Calculated properties

## LaCuN in P4/nmm
optPBE-vdW results
volume of the conventional unit cell (6 atoms): 104.2 Å³
volume per atom: 17.37 Å³

## MgTiAg4 in Cmmm
MS-PBEl results
unit cell volume: 205.2 Å³
number of atoms in the cell: 12
volume per atom: 17.10 Å³

## Co2InGe6 in P4/mbm
PBE results
volume of the unit cell: 305.5 Å³
number of formula units Z: 2

## Sr2ZrTiN4 in P4mm
r²SCAN results
unit-cell volume: 125.7 Å³
number of atoms in the cell: 8

## CsAlBiH in P3m1
SevenNet-l3i5 (machine-learned potential) results
conventional cell volume (Z = 1): 127.2 Å³
volume per atom: 31.79 Å³

## ordered Hf2TiSi1.5Ge0.5 in Amm2
SCAN+rVV10 results
cell volume (20 atoms): 339.7 Å³

## MnAu2Al in Fm-3m
PET-OMat-S (machine-learned potential) results
cell volume V: 259.9 Å³
number of atoms in the cell: 16

## HfAlSe in P4/nmm
optB88-vdW results
unit cell volume (Z = 2): 117.1 Å³

## C9H7FeO4 in P-1
r2SCAN+rVV10 results
conventional cell volume: 407.8 Å³
number of formula units Z: 2

## SrMgZn2O4 in I-42m
r²SCAN results
volume of the conventional unit cell: 203.0 Å³
number of atoms in the cell: 16

## Ta4VW in Pmmm
PBEsol results
cell volume: 198.9 Å³
number of atoms in the cell: 12

## CsTlSiTe2S in C2/m
r2SCAN+rVV10 results
volume of the conventional unit cell (Z = 4): 861.4 Å³

## YTiP2 in R-3m
r²SCAN results
unit cell volume (hexagonal axes): 225.4 Å³
number of atoms in the cell: 12

## PbO in Fm-3m
PBEsol results
conventional cell volume (Z = 4): 138.8 Å³

## Ca2MgRh2 in Immm
r²SCAN results
volume of the unit cell (Z = 2): 212.9 Å³

## SbGaS2Se in Cm
PET-OMat-S (machine-learned potential) results
volume of the conventional unit cell: 301.6 Å³
number of atoms in the cell: 10

## Ti4PdPtNi2Si4 in Pm
HSE06 results
cell volume V: 184.1 Å³
number of atoms in the cell: 12
volume per atom: 15.34 Å³

## layered LiCrO2 in R-3m
PBEsol+U results
remark: not the ground state
cell volume (hexagonal axes): 106.5 Å³
number of formula units Z: 3

## Cd6MnO8 in Fm-3m
HSE06 results
volume of the unit cell: 792.6 Å³
number of formula units Z: 4

## Nb4N5 in I4/m
PBEsol results
unit cell volume (18 atoms): 198.3 Å³

## MnCo2Ir2ZnGa2 in P4mm
r²SCAN results
cell volume V: 101.7 Å³
number of formula units Z: 1
volume per atom: 12.72 Å³

## eta-carbide-type Ti3Zn3O
r²SCAN results
unit cell volume: 1481 Å³
number of atoms in the cell: 112
volume per atom: 13.22 Å³

## Ba4Nb3O10 in I4/mmm
r²SCAN results
volume of the unit cell: 501.5 Å³
number of formula units Z: 2

## TiW2 in I4/mmm
EAM (force field) results
unit cell volume (Z = 2): 98.13 Å³
volume per atom: 16.35 Å³